Crystal, Symmetry, System, Method, Remark, Result, experiment
SrTiB2O6, "R-3, no. 148", electrons as charge carriers, r2SCAN with spin–orbit coupling, -, (S²σ/τ)_max at T = 300 K 9.2 ×10¹⁰ W/(m K² s); (S²σ/τ)_max at T = 600 K 20 ×10¹⁰ W/(m K² s); (S²σ/τ)_max at T = 900 K 20 ×10¹⁰ W/(m K² s), -
LaYNiCu intermetallic, "Amm2, no. 38", -, r²SCAN, -, formation enthalpy -0.26 eV per atom, -
UPO4Cl, "Cmcm, no. 63", -, r2SCAN+U, -, energy above the hull (EAH) 0.0 meV per atom; mass per unit volume 5.62 g cm⁻³, -
PtB, P-3m1, -, r²SCAN, -, intrinsic resistivity at 300 K 12.0 μΩ·cm, -
Sc2RhAl3 intermetallic, "R-3m, no. 166", -, r²SCAN, -, zz component of the Sc electric-field-gradient tensor in its principal axis system 0.74 ×10²¹ V/m²; asymmetry parameter η of the Sc EFG tensor 0.00; absolute value of the nuclear quadrupole coupling constant of scandium 3.93 MHz; highest NQR transition frequency for Sc 0.842 MHz; zz component of the Rh electric-field-gradient tensor in its principal axis system 1.96 ×10²¹ V/m²; asymmetry parameter η of the Rh EFG tensor 0.00, -
CdCu2SiSeS3, "Cm, no. 8", hole self-trapping, r²SCAN, no self-trapped carrier was found, polaron stabilization energy 0.00 eV, -
WN2, Fd-3m, -, r²SCAN, -, energy above the hull (EAH) 166 meV per atom; cohesive energy per atom 6.15 eV per atom; mass per unit volume 4.58 g cm⁻³; formation energy with SOC -0.283 eV per atom, WN2 (hexagonal): density = 7700 kg/m³
calcium yttrium hydride CaY2H8, "Immm, no. 71", -, r2SCAN with spin–orbit coupling, -, Eg (r2SCAN+SOC) 0.98 eV, -
vanadium telluride V3Te4, "C2/m, no. 12", -, r²SCAN, -, Fermi-level DOS projected onto V 3d orbitals (per eV per V atom) 1.06; Fermi-level DOS projected onto Te 5s orbitals (per eV per Te atom) 0.016; Fermi-level DOS projected onto Te 5p orbitals (per eV per Te atom) 0.21, -
CaLa2NiPt8 intermetallic, "R-3m, no. 166", -, r²SCAN, -, worst-axis ρ0λ 44.2 ×10⁻¹⁶ Ω m²; spin polarisation of the current -12 %, -
VCs2Cl4F2, "C2/m, no. 12", -, r2SCAN+U+rVV10 shifted to the HSE06 gap, -, "E_onset (direct absorption, α = 1/μm) 4.00 eV; calculated offset of the absorption onset above the band gap 0.94 eV; E_onset (direct absorption, α = 10/μm) 4.13 eV; direct-transition absorption coefficient α(589 nm) 0.00 per μm; maximum theoretical PV efficiency for a 0.5-micrometer-thick absorber (direct absorption only) 0.5 %", -
NbNi2Zn intermetallic, "P4/mmm, no. 123", -, r²SCAN, -, stiffness coefficient c11 267 GPa; stiffness coefficient c12 137 GPa; stiffness coefficient c13 160 GPa; stiffness coefficient c33 234 GPa; stiffness coefficient c44 122 GPa; stiffness coefficient c66 59.0 GPa, -
Mg4Ga2Bi intermetallic, "I-4m2, no. 119", -, r²SCAN, -, real part ε1 of the complex permittivity for 633 nm light -6.0; dielectric loss factor ε″ at 633 nm wavelength 25, -
cesium lanthanum gadolinium oxide Cs2LaGdO4, "P-3m1, no. 164", -, r²SCAN, -, magnetic moment 0.00 μB/atom, -
MnPb4Se2Te3, "I4mm, no. 107", -2.4% biaxial strain parallel to (001), MACE-MPA-0 (machine-learned potential), not the ground state, average volume per atom 30.3 Å3/atom, -
Ca2SSe, P4/mmm, -1.5% biaxial strain in the (001) plane, BLYP+D3(BJ), -, calculated min. direct gap 2.311 eV, -
lanthanum magnesium antimonide La6Mg5Sb, "Cmmm, no. 65", -, r²SCAN, -, compression modulus 38 GPa, -
Zn2MgCd3Se5Te, "Cm, no. 8", [100]–[010] shear strain: +1.5%, r²SCAN, -, conduction-band effective mass 0.12 m0, -
sodium lead uranium bromide Na2PbUBr8, "P2/m, no. 10", -, r2SCAN+U, -, NV (300 K) 7.7e+19 cm⁻³; energy separation to the next valence band of the same spin 0.41 eV; energy distance to the opposite-spin VBM 0.02 eV, -
bismuth rhodium oxide Bi5Rh2O12, "C2/m, no. 12", (20-1)-oriented surface, r²SCAN, -, work function φ 3.87 eV, -
lithium barium vanadium chloride LiBaVCl6, "P312, no. 149", -, r2SCAN+U+rVV10, -, effective mass of holes in the a–b plane 5.1 m0; mh* (∥ c) 4.4 m0, -
Mg8Co intermetallic, "I4/mmm, no. 139", -, r²SCAN, -, shear modulus of elasticity 22.6 GPa; modulus of elasticity in tension 57.4 GPa; Poisson ratio (ν) 0.27; mass per unit volume 2.28 g cm⁻³; bulk modulus −V(∂P/∂V) 41.6 GPa; A^U 8.4, -
Y3Rh intermetallic, "Pnma, no. 62", -, r²SCAN, -, magnetic moment at the Rh site 0.05 Bohr magnetons, -
ScLuSe2O6F2, "Pm, no. 6", -, HSE06, -, formation enthalpy -2.41 eV per atom, -
Y4CSn2, "I4/mmm, no. 139", "neutral point defect Va_C, supercell of 35 atoms", GGA-PBEsol, -, calculated E_gap (HOMO-LUMO) 0.000 eV, -
calcium rhodium platinum germanide Ca3Rh2Pt2Ge4, "Immm, no. 71", -, r²SCAN, -, 4d orbital population per Rh atom (occupied states) 8.5; occupied Rh 4d band center relative to the Fermi level -2.85 eV; 5d orbital population per Pt atom (occupied states) 9.2; occupied Pt 5d band center relative to the Fermi level -3.43 eV; 4s orbital population per Ge atom (occupied states) 1.5; occupied Ge 4s band center relative to the Fermi level -9.08 eV, -
V4CrRu5, P4/mmm, -, r²SCAN, -, zz component of the Cr electric-field-gradient tensor in its principal axis system 0.07 ×10²¹ V/m²; asymmetry parameter η of the Cr EFG tensor 0.00; absolute value of the nuclear quadrupole coupling constant of chromium 0.272 MHz; highest NQR transition frequency for Cr 0.136 MHz, -
orthorhombic LaRh (010) deposited on perovskite gadolinium scandate (001), -, -, r2SCAN+rVV10, -, shortest interfacial contact distance 2.38 Å; potential step due to the interface dipole -0.219 eV, -
Ti2MnCoPt2Ga2, P-4m2, -, r²SCAN, -, real part ε1 of the complex permittivity for 633 nm light 10; dielectric loss factor ε″ at 633 nm wavelength 19, -
rubidium lanthanum plutonium selenide Rb4La3PuSe8, "R-3m, no. 166", -, r2SCAN+rVV10, -, "conduction-band density-of-states effective mass 8.6 m0; effective density of states in the conduction band at 300 K 6.3e+20 cm⁻³; spacing of the two lowest conduction bands in the spin channel of the CBM 0.00 eV; absolute energy difference between the majority- and minority-spin conduction band edges 0.68 eV; m*_DOS,h 12 m0; NV (300 K) 1.1e+21 cm⁻³", -
LaIn3S6, P21/m, -, a fit to the RPA's screening (on r2SCAN's bands), -, screening wavenumber 1.28 Å⁻¹, -
KIrP2O8, "C2/m, no. 12", -, r²SCAN, -, zz component of the K electric-field-gradient tensor in its principal axis system -2.14 ×10²¹ V/m²; asymmetry parameter η of the K EFG tensor 0.18; absolute value of the nuclear quadrupole coupling constant of potassium 3.12 MHz; highest NQR transition frequency for K 1.57 MHz; zz component of the P electric-field-gradient tensor in its principal axis system -5.49 ×10²¹ V/m²; asymmetry parameter η of the P EFG tensor 0.12, -